We ran r2SCAN+rVV10 on a neutral vacancy on the S sublattice in tetragonal Ba$_{3}$S$_{5}$Ti (space group I4/mcm, No. 140) (site 4c at 0 0 0, S-rich) and found that its unrelaxed defect formation energy is 4.05 eV.

When PdAs2O6 (space group P-31m) is calculated with r2SCAN+DMFT at 600 K with no U on the anions, paramagnetic, at long wavelengths, the DMFT refractive index n in the long-wavelength limit is 2.22.

When amorphous Sb50As19S31 is calculated with r2SCAN+rVV10 (remark: a learned potential made the glass; this method failed its lab check; its conductivities tend to be low), the κ$_{AF}$(100 K) is 0.154 W/mK, the κ$_{AF}$(150 K) is 0.165 W/mK, the κ$_{AF}$(200 K) is 0.170 W/mK, the κ$_{AF}$(250 K) is 0.172 W/mK, the κ$_{AF}$(400 K) is 0.175 W/mK and the κ$_{AF}$(500 K) is 0.176 W/mK.

We ran AK13 on ScAl3N4 (space group R3m) (-2.25% biaxial strain in the (11-20) plane, other dimensions held) and found that its electron effective mass m* is 1.81 mₑ.

We ran DFT-r2SCAN on HfTaSb (space group I4/mmm) and found that its Hf 5d PDOS per atom integrated over occupied states is 3.2, its occupied Hf 5d band center relative to the Fermi level is -2.53 eV, its Ta 5d PDOS per atom integrated over occupied states is 4.2, its occupied Ta 5d band center relative to the Fermi level is -2.35 eV, its Sb 5s PDOS per atom integrated over occupied states is 1.4 and its occupied Sb 5s band center relative to the Fermi level is -10.99 eV.

When HgZnTe2 (space group Pmn21) is calculated with r2SCAN+rVV10, the DOS effective mass m$_{d}$* of the conduction band is 0.058 mₑ, the conduction band effective density of states N$_{c}$ at room temperature is 3.5e+17 cm^-3, the splitting between the lowest and second-lowest conduction bands is 0.52 eV, the valence-band hole effective mass is 0.34 mₑ, the m$_{h}$* (DOS) is 0.56 mₑ and the valence-band effective DOS at room temperature is 1.1e+19 cm^-3.

We ran DFT-r2SCAN on Th4Ni2C5 (space group P2/m) and found that its shear modulus is 56 GPa and its Young's modulus of elasticity is 150 GPa.

We ran DFT-r2SCAN on LaRu3Si7 (space group R-3c) and found that its ΔE$_{f}$ is -0.51 eV/atom.

We ran r2SCAN+U on tetragonal Gd$_{2}$Mo$_{2}$O$_{7}$ (space group I4$_{1}$/a, No. 88) and found that its single-crystal elastic constant C16 is -0.2 GPa.

We ran DFT-r2SCAN on cubic PtGe$_{2}$ (platinum digermanide) (space group Fm-3m, No. 225) and found that its calculated density is 10.38 g/cm3, its energy above the convex hull of competing phases is 67 meV/atom, its crystal binding energy relative to isolated atoms is 4.75 eV/atom and its density of states at the Fermi energy is 0.37 per eV per atom.

When tetragonal AsI$_{5}$Rb$_{2}$ (space group I4mm, No. 107) is calculated with r2SCAN+rVV10, the ΔE$_{hull}$ is 41 meV/atom, the crystal binding energy relative to isolated atoms is 2.44 eV/atom, the calculated density is 4.09 g/cm3 and the formation energy with SOC is -0.926 eV/atom.

When monoclinic CGeSi (space group Cm, No. 8) is calculated with DFT-PBEsol, the V/N is 14.1 Å³ per atom.

We ran DFT-r2SCAN on Mg3Zr2TiN6 (space group C2/m) and found that its ratio of bulk modulus to shear modulus is 1.38, its longitudinal wave velocity is 8.86 km s⁻¹, its transverse sound velocity is 5.38 km s⁻¹, its v$_{m}$ is 5.94 km s⁻¹, its T$_{Debye}$ is 797 K and its minimum lattice thermal conductivity κ$_{min}$ is 2.2 W/mK.

We ran DFT-r2SCAN on Ba3Er2O5Cl2 (space group I4/mmm) and found that its ΔE$_{f}$ is -3.38 eV/atom.

When delafossite AgInO2 (space group R-3m) is calculated with DFT-r2SCAN, the mean Ag on-site force constant is 126 N/m, the mean In on-site force constant is 267 N/m and the mean O on-site force constant is 190 N/m.

When monoclinic GaNb$_{3}$O$_{9}$ (space group C2/c, No. 15) is calculated with DFT-r2SCAN, the bulk modulus B$_{0}$ is 21 GPa.

We ran r2SCAN+U on triclinic FeMg$_{7}$O$_{16}$Si$_{4}$ (space group P-1, No. 2) and found that its √⟨u_a²⟩ of Si at 298 K is 0.052 angstrom, its root-mean-square displacement of silicon atoms along b at 298 K is 0.062 angstrom, its Si c-axis RMS displacement at 298 K is 0.063 angstrom, its √⟨u_a²⟩ of O at 298 K is 0.067 angstrom, its root-mean-square displacement of oxygen atoms along b at 298 K is 0.073 angstrom and its O c-axis RMS displacement at 298 K is 0.075 angstrom.

When rhombohedral GaPd$_{6}$Sc$_{2}$ (space group R-3m, No. 166) is calculated with DFT-r2SCAN, the bare Drude plasma energy is 4.55 eV, the minimum unscreened plasma energy over polarizations is 3.51 eV, the lowest-energy plasmon is 8.67 eV, the solar-weighted absorptance of an optically thick sample is 40 %, the visible transmittance T$_{vis}$ at a film thickness of 10 nm is 18 % and the width of the energy range where the principal components of Re ε differ in sign is 0.00 eV.

We ran G0W0 from HSE06 on trigonal Bi$_{2}$O$_{6}$Sr (space group P-31m, No. 162) (on the r2SCAN structure) and found that its theoretical direct band gap is 3.78 eV.

When F on O's site in HfSnSi2O7 (space group C2) (site 4c at 0.14 0.19 0.26, in the growth that favours it most) is calculated with r2SCAN with HSE06 band edges, the charge-state +1 formation energy (E$_{F}$ at the VB maximum) is -1.07 eV, the charge-state 0 formation energy (E$_{F}$ at the VB maximum) is 1.60 eV and the charge-state -1 formation energy (E$_{F}$ at the VB maximum) is 4.87 eV.

We ran DFT-r2SCAN on a (10-11) slab of rhombohedral ordered Ta$_{0.5}$Nb$_{0.5}$C (space group R-3m, No. 166) (top layer Nb, then C) and found that its workfunction is 3.43 eV.

We ran DFT-r2SCAN on trigonal AgMoO$_{6}$Sb (space group P-31c, No. 163) and found that its splitting of the top two valence bands is 0.18 eV.

When C on O's site in Ca3WO6 (space group R-3) (site 18f at 0.03 0.19 0.4, in the growth that favours it most) is calculated with r2SCAN with HSE06 band edges (remark: further charges may be stable), the charge-state -2 formation energy (E$_{F}$ at the VB maximum) is 11.57 eV.

When orthorhombic LaPRh$_{2}$ (space group Cmmm, No. 65) is calculated with DFT-r2SCAN, the V/N is 18.4 Å³ per atom.

We ran r2SCAN+rVV10 with HSE06 band edges on O substituting for P in tetragonal ordered InAs$_{0.5}$P$_{0.5}$ (space group I-42d, No. 122) (in the growth that favours it most) and found that its charge-state +1 formation energy (E$_{F}$ at the VB maximum) is 0.92 eV, its charge-state 0 formation energy (E$_{F}$ at the VB maximum) is 1.78 eV and its charge-state -1 formation energy (E$_{F}$ at the VB maximum) is 2.92 eV.

When Ag4HgCl8 (space group P-1) is calculated with r2SCAN+rVV10, the V/N is 24.6 Å³ per atom.

When LaZn2PN4 (space group I-42m) is calculated with DFT-r2SCAN (remark: signs depend on the cell's orientation), the r$_{63}$^el is 0.88 pm/V and the r$_{41}$^el is 0.96 pm/V.

When tetragonal AgPd$_{2}$Zr$_{2}$ (space group I4/mmm, No. 139) is calculated with DFT-r2SCAN, the ΔE$_{f}$ is -0.51 eV/atom.

When orthorhombic GaTiV$_{2}$ (space group Ama2, No. 40) is calculated with DFT-r2SCAN, the V/N is 14.8 Å³ per atom.

When a sheet of Cl$_{6}$Cu$_{2}$Sn is calculated with HSE12s, the electron affinity is 4.42 eV.

We ran r2SCAN+U on Ni3O4 (space group Cmmm) (at 600 K) and found that its 50% thermal conductivity accumulation frequency is 104 cm⁻¹ and its 90% thermal conductivity accumulation frequency is 287 cm⁻¹.

We ran Meep, on r2SCAN on La3Cu4As4O2 (space group I4/mmm) and found that its wire-grid polarizer extinction ratio at 365 nm is 22.4 dB and its transmittance of the wire-grid polariser at a wavelength of 365 nm is 65 %.